First-principles data

[r2SCAN] Sn2Ag (P6/mmm): unit cell volume = 72.49 Å³, number of atoms in the cell = 3
[PET-OMat-S (machine-learned potential)] Au2CaGe2 (Fmmm): unit cell volume (20 atoms) = 424.2 Å³, volume per atom = 21.21 Å³
[r2SCAN+rVV10] wurtzite cadmium(II) selenide (P63mc): unit-cell volume (4 atoms) = 113.7 Å³
[r2SCAN] YIrB2 (Amm2): cell volume (8 atoms) = 119.5 Å³
[r2SCANh] Sc2Al2C3 (R-3m): unit cell volume (hexagonal axes, 21 atoms) = 252.2 Å³, volume per atom = 12.01 Å³
[r2SCAN+U+rVV10] RbMnICl2 (P21/m): cell volume = 338.5 Å³, number of atoms in the cell = 10, volume per atom = 33.85 Å³
[r2SCAN] Al2Ca2BaSi2 (Immm): cell volume V (14 atoms) = 376.6 Å³
[r2SCAN] HfPd14In (P4/mmm): volume of the conventional unit cell = 246.9 Å³, number of atoms in the cell = 16, volume per atom = 15.43 Å³
[PET-MAD-S 1.6 (machine-learned potential)] Ga7P2Bi2Sb3 (R3m): cell volume V (hexagonal axes) = 1143 Å³, number of atoms in the cell = 42
[r2SCAN+rVV10] zinc metasilicate (R-3): volume of the unit cell (hexagonal axes) = 1279 Å³, number of formula units Z = 18, volume per atom = 14.21 Å³
[PET-MAD-S 1.6 (machine-learned potential)] Sn3Si5 (Cm): unit cell volume = 402.6 Å³, number of formula units Z = 2
[r2SCAN] NaPSe3 (C2/m): volume of the conventional unit cell = 535.2 Å³, number of atoms in the cell = 20
[WC] wolfram (Fm-3m): unit cell volume = 64.25 Å³, number of atoms in the cell = 4
[PET-MAD-S 1.6 (machine-learned potential)] Sn2CdPbSe4 (P2): conventional cell volume = 435.8 Å³, number of atoms in the cell = 16, volume per atom = 27.24 Å³
[HSEsol] SnIn3Cu12 (P4/mmm): unit cell volume = 220.0 Å³, number of atoms in the cell = 16
[PBE] TbNiAu2Cu8 (P63/mmc): unit cell volume = 342.0 Å³, number of atoms in the cell = 24